Simulation summary

SmRuSi (P4/nmm); DFT-PBE; cell volume (6 atoms) 123.2 Å³; volume per atom 20.54 Å³
lead mercury oxide PbHgO2 (Pmma); vdW-DF-cx (remark: doubtful: it relaxed to a cell whose proportions differ from the given one's by over 8%); unit-cell volume (Z = 2) 127.9 Å³
hafnium dodecaboride (HfB12) (Fm-3m); DFT (LDA); unit cell volume (52 atoms) 387.3 Å³
GeSi4C5 (I-4m2); DFT-PBE; conventional cell volume 216.4 Å³; number of formula units Z 2; volume per atom 10.82 Å³
intermetallic AuSn (Cmcm); DFT-r2SCAN; unit cell volume 177.1 Å³; number of formula units Z 4; volume per atom 22.14 Å³
nickel vanadium selenide NiV2Se4 (C2/m); DFT-PBEsol; volume of the unit cell 229.1 Å³; number of formula units Z 2
Sc4Ir2Au (R-3m); BEEF-vdW; volume of the conventional unit cell (hexagonal axes, Z = 3) 413.6 Å³; volume per atom 19.70 Å³
AlCuSiTe4 (I-4); DFT-r2SCAN; volume of the conventional unit cell 416.2 Å³; number of atoms in the cell 14; volume per atom 29.73 Å³
Zr2As (I4/mmm); PET-OMat-S (machine-learned potential); cell volume (12 atoms) 238.8 Å³
Ga3AlP3As (Cm); DFT-r2SCAN; conventional cell volume 334.8 Å³; number of atoms in the cell 16
intermetallic Mn2Al13 (P-1); DFT-r2SCAN; cell volume 233.7 Å³; number of atoms in the cell 15
chalcopyrite copper indium diselenide; DFT-PBE; unit cell volume (Z = 4) 407.6 Å³
intermetallic Ba2RhZn (P6_3/mmc); r2SCAN+rVV10; conventional cell volume (Z = 2) 280.3 Å³; volume per atom 35.04 Å³
tantalum niobium nitride TaNb2N3 (P-62m); PET-MAD-S 1.6 (machine-learned potential); volume of the unit cell 65.38 Å³; number of atoms in the cell 6; volume per atom 10.90 Å³
W2MoTaCN3 (P3m1); DFT-PBE; volume of the unit cell 84.03 Å³; number of atoms in the cell 8
ordered Mg0.5Cd0.5Ge2 (P2/m); MACE-MPA-0 (machine-learned potential); unit cell volume 132.2 Å³; number of atoms in the cell 6; volume per atom 22.04 Å³
intermetallic CrRePt6 (P4/mmm); DFT (LDA); cell volume V (8 atoms) 116.0 Å³
intermetallic La4MgGa3 (P4/mmm); DFT-r2SCAN; unit-cell volume 222.2 Å³; number of atoms in the cell 8
hafnium zirconium vanadium germanide HfZr3V4Ge4 (I4mm); rev-vdW-DF2; unit-cell volume 405.2 Å³; number of formula units Z 2
intermetallic VAu5 (P2/m); HSEsol; unit cell volume (6 atoms) 100.9 Å³
cobalt digermanide (CoGe2) (I4/mcm); DFT-r2SCAN; unit cell volume (12 atoms) 163.9 Å³; volume per atom 13.66 Å³
CdAlBiTe (R3m); DFT-PBEsol; cell volume (hexagonal axes, 12 atoms) 395.8 Å³
HfGe2SiO8 (Cmm2); DFT (LDA); conventional cell volume (24 atoms) 228.9 Å³
germanium disulfide-II; DFT-PBEsol; volume of the unit cell 281.3 Å³; number of atoms in the cell 12